Calculations on F4HNa5 (R-3m, #166) with r2SCAN yield a unit cell volume (hexagonal axes) of 371.1 Å³ and a number of formula units Z of 3.
With PBEsol, we obtain for magnesium zinc oxide (MgZn7O8) (P3m1, #156) a unit cell volume (16 atoms) of 189.8 Å³ and a volume per atom of 11.86 Å³.
With MACE-MPA-0 (machine-learned potential), we obtain for AsCa2H (P4/mmm, #123) a unit cell volume of 87.62 Å³, a number of formula units Z of 1 and a volume per atom of 21.91 Å³.
Calculations on Al4Cu4S4Se3Te (P1, #1) with PET-MAD-S 1.6+D3(BJ) (machine-learned potential) yield a unit cell volume of 323.2 Å³ and a number of formula units Z of 1.